Computed values

compound  symmetry  system  functional  remark  result
SrAlF5  P21/c  -  r2SCAN  -  shear modulus G 35.6 GPa; modulus of elasticity in tension 91.6 GPa; lateral contraction ratio ν 0.29; mass density 3.93 g/cm^3; bulk modulus 70.5 GPa; universal anisotropy index (5G_V/GR + KV/KR − 6) 1.1
Ti5In2Sb  I4/mmm, no. 139  neutral Sb antisite on the Ti site (next to 4 In, 2 Sb and 6 Ti), 32-site supercell, all Δμ = 0 relative to the elemental phases  GAM  doubtful: it includes the strain energy of another functional's geometry  energy of formation 0.9 eV
Rb3Ho3PaS8  R-3m, no. 166  -  r2SCAN+rVV10  -  electron DOS mass mde 0.72 m₀; Nc at 300 K 1.5e+19 cm⁻³; separation between the lowest conduction band and the next one of the same spin 0.16 eV; hole DOS mass mdh 15 m₀; hole effective density of states (Nv) at 300 K 1.5e+21 cm⁻³; separation of the two highest valence bands in the VBM spin channel 2.23 eV
HfAl4C4  P-3m1, no. 164  -  PBEsol + spin-orbit coupling  -  TCR at 300 K 0.49 % per K; volume resistivity at 77 K 4.9 μΩ cm; ρ_wire (8 nm, 300 K, best of three axes) 66 μΩ cm; current-weighted electron mean free path at 300 K 9.0 nm; transport relaxation time τtr (Drude model, 300 K) 20 fs; κe (Wiedemann–Franz, 300 K) 13 W/(m K)
C21H13N3O2  P-1, no. 2  -  r2SCAN+rVV10  -  number of electrons in occupied 2p states per N atom 3.1; mean energy of the filled nitrogen 2p states measured from the valence band edge -5.20 eV
Sr4InSi3  Pmm2, no. 25  -  r2SCAN  -  V/N 30 A^3/atom
AgHg2AlSe4  I-42m  -  HSE06  -  theoretical minimum vertical gap between the valence and conduction bands 0.95 eV; mass density 6.54 g/cm^3; energy relative to competing phases 5 meV atom⁻¹
CuC4NH3I  P-1, no. 2  -  r2SCAN+rVV10  -  energy above the ground-state hull 197 meV atom⁻¹; cohesive energy Ec 4.86 eV per atom; mass density 3.36 g/cm^3; formation energy per atom including spin-orbit coupling -0.035 eV per atom
SrY2Te3  P63/mmc, no. 194  start: r²SCAN  G0W0@r2SCAN  -  τe at 2 eV (G₀W₀) 3.2 fs; hot-electron inelastic mean free path at 2 eV calculated with G0W0 0.8 nm; hot-electron inelastic mean free path at 5 eV calculated with G0W0 0.5 nm
CaNi3Al2  P6/mmm, no. 191  Sr-for-Ca substitution, site fraction 1/6  r2SCAN+rVV10  -  mean density of states in a window of roughly ±0.4 eV centred on EF 0.418 states/eV per atom
Al5As2PSe3  Pmm2, no. 25  -  r2SCAN  -  elastic constant C11 122 GPa; elastic constant C12 14.3 GPa; elastic constant C13 37.7 GPa; elastic constant C22 111 GPa; elastic constant C23 35.4 GPa; elastic constant C33 82.3 GPa
C16H13BN2  P21, no. 4  -  r2SCAN+rVV10  -  dNN(H–N) 1.01 angstrom; dNN(C–H) 1.08 angstrom; C–C nearest-neighbor distance 1.37 angstrom; dNN(B–N) 1.42 angstrom
Cu3SiS4  I-42m, no. 121  -  r2SCAN  -  PDOS(EF) of copper 3d orbitals per eV per atom of Cu 1.02; PDOS(EF) of silicon 3p orbitals per eV per atom of Si 0.053; PDOS(EF) of sulfur 3p orbitals per eV per atom of S 0.82
C6H9N3O2  P21  -  r2SCAN+rVV10  -  average Bader volume of C 7.9 Å3; average Bader volume of H 4.6 Å3; average Bader volume of O 17.4 Å3; average Bader volume of N 14.5 Å3
NiV4S8  P63/mmc, no. 194  -  r2SCAN  -  ΔHf -1.0 eV per atom
Rb3BaBi(P2O7)2  P21, no. 4  -  r2SCAN + spin-orbit coupling  -  spin splitting of the valence band 0.00 meV; conduction-electron spin splitting 76 meV; spin-splitting parameter α of the conduction band 0.25 eV Å
cubic LaH2(111) on a MgCu2-type HfMo2(111) substrate  -  -  r2SCAN+rVV10  -  work of separation 2.41 J m-2; minimum atom–atom distance between film and substrate 1.89 angstrom; contact potential difference -2.20 eV
TiNiGa  P-6m2, no. 187  -  r2SCAN  -  average QTAIM charge of Ti 1.33 e; average QTAIM charge of Ni -0.82 e; average QTAIM charge of Ga -0.51 e
Ag2CdSiSeTe3  Aem2, no. 39  Cm atomic arrangement with 42% mixed pairs  PET-OMAD-S (machine-learned potential)  -  ΔHf -0.1 eV per atom
K3In2Bi2  Immm, no. 71  -  r2SCAN+rVV10  -  Bi quadrupolar coupling magnitude 389 MHz; position of the highest-frequency peak in the bismuth NQR spectrum 60.7 MHz
Th2Ag  I4/mcm, no. 140  -  r2SCAN  -  reflectivity (450 nm) 75 %; reflectivity (550 nm) 75 %; reflectivity (633 nm) 74 %; reflectivity (650 nm) 74 %
SrAuSb  I41md  -  r2SCAN+rVV10  -  N(EF) including spin-orbit coupling 0.28 per eV per atom
CoIr5  Amm2, no. 38  -  r2SCAN  metallic, and in good metals electrons carry most of the heat  B/G 2.40; longitudinal sound velocity vL 5.10 km/s; transverse elastic wave velocity vt 2.64 km/s; mean acoustic wave velocity 2.95 km/s; θD 366 K; glass limit of κ_lat 1.0 W/(m K)
Ag4HgSi2S7  Cc, no. 9  -  r2SCAN  -  electron DOS mass mde 0.27 m₀; Nc at 300 K 3.5e+18 cm⁻³; gap to the next-higher conduction band 0.48 eV; hole effective mass 1.3 m₀; hole DOS mass mdh 2.4 m₀; hole effective density of states (Nv) at 300 K 9.5e+19 cm⁻³